Computed values

We ran PBEsol+DMFT on the (001) surface of Ti3Zn2O (P4132) (5.1 Å film) and found that its Sommerfeld coefficient is 21.684 mJ/(mol K²).

We ran PBEsol+DMFT on tetragonal Ru2Ir3Zn (P4/mmm) and found that its Sommerfeld coefficient is 10.644 mJ/(mol K²).

When tetragonal MoPd2 (I4/mmm) is calculated with PBEsol+DMFT, the Sommerfeld coefficient is 6.105 mJ/(mol K²).

When CsCl-type CoSi (+1% uniaxial strain along [001]) is calculated with PBEsol+DMFT, the Sommerfeld coefficient is 6.592 mJ/(mol K²). Measurements on unstrained CoSi (P213) find a Sommerfeld coefficient of 1.3 mJ/(mol K²).

When Nb3Rh (Pm-3n) is calculated with PBEsol+DMFT, the Sommerfeld coefficient is 9.076 mJ/(mol K²).

We ran PBEsol+DMFT on Zr3PdNi3P4 (Pm) (on the lattice of Zr3PdNi3As4) and found that its Sommerfeld coefficient is 5.57 mJ/(mol K²).

When alpha-TiPt (+1% biaxial strain in the (100) plane) is calculated with PBEsol+DMFT, the Sommerfeld coefficient is 6.084 mJ/(mol K²).

When monoclinic MoTa2Se4 (C2/m) is calculated with PBEsol+DMFT, the Sommerfeld coefficient is 9.947 mJ/(mol K²).

When Co7Al (Fm-3m) is calculated with PBEsol+DMFT, the Sommerfeld coefficient is 74.448 mJ/(mol K²).

When a slab cut parallel to the (10-10) plane of FeB2 (about 10 Å thick) is calculated with PBEsol+DMFT, the Sommerfeld coefficient is 4.923 mJ/(mol K²).

We ran PBEsol+DMFT on tetragonal SrZrPd2 (P4/mmm) and found that its Sommerfeld coefficient is 5.840 mJ/(mol K²).

We ran PBEsol+DMFT on orthorhombic Cr5Ni (Cmmm) and found that its Sommerfeld coefficient is 20.160 mJ/(mol K²).

We ran PBEsol+DMFT on TaCoCu2Al4 (P4/mmm) and found that its Sommerfeld coefficient is 13.984 mJ/(mol K²).

We ran PBEsol+DMFT on tetragonal Sc4HfTiIn6 (I4/mmm) (+1.5% biaxial strain in the (001) plane) and found that its Sommerfeld coefficient is 33.78 mJ/(mol K²).

We ran PBEsol+DMFT on rhombohedral Sc3Fe2Mn6Ni (R-3m) and found that its Sommerfeld coefficient is 86.05 mJ/(mol K²).

We ran PBEsol+DMFT on the (1 1 0) surface plane of cubic TaCo2In (Fm-3m) (4.3 Å film) and found that its Sommerfeld coefficient is 15.280 mJ/(mol K²).